Calculations on AlAsSZn (space group R3m, #160) with HSEsol yield a calculated band gap of 2.17 eV. With r2SCAN+U+rVV10, we obtain for Bi2MnCl8 (bismuth manganese chloride) (space group C2/m, #12) a magnetic moment of 0.45 μB per atom. With r2SCAN meta-GGA, we obtain for intermetallic Ba2Au2Ga (space group C2/m, #12) a resistivity times mean free path along worst axis of 48.6 ×10⁻¹⁶ Ω m². With r2SCAN meta-GGA, we obtain for intermetallic Ti5TaRh2 (space group I4/mmm, #139) a nearest neighbours (Ti–Rh) of 2.74 Å, a nearest neighbours (Ti–Ta) of 2.74 Å and a nearest neighbours (Ti–Ti) of 2.74 Å. Calculations on SnGe (tin germanide) (space group C2/m, #12) (biaxially strained by -1.6% in the (001) plane) with r2SCAN meta-GGA yield a lattice constant a of 14.07 Å, a lattice constant b of 4.265 Å, a lattice constant c of 7.585 Å, a density of 5.653 g/cm³, a mean distance to the nearest neighbour of 2.545 Å and a shortest distance from Sn to its first shell of neighbours of 2.630 Å. Calculations on Ba3SrRhO6 (barium strontium rhodium oxide) (space group R-3c, #167) (at T = 600 K) with r2SCAN meta-GGA yield a lattice thermal conductivity (a) of 1.7 W/(m K), a lattice thermal conductivity (b) of 1.7 W/(m K) and a lattice thermal conductivity (c) of 2.5 W/(m K). With r2SCAN meta-GGA, we obtain for intermetallic CrPd7Cu4 (space group C2/m, #12) a mean Bader charge (Cr) of 1.01 e, a mean Bader charge (Pd) of -0.27 e and a mean Bader charge (Cu) of 0.23 e. Calculations on CaRh2B2 (calcium rhodium boride) (space group Fddd, #70) with HSE06 + SOC yield a undoped conductivity over relaxation time (300 K) of 99 ×10¹⁸ per Ω m s, a undoped conductivity over relaxation time (600 K) of 100 ×10¹⁸ per Ω m s and a undoped conductivity over relaxation time (900 K) of 110 ×10¹⁸ per Ω m s.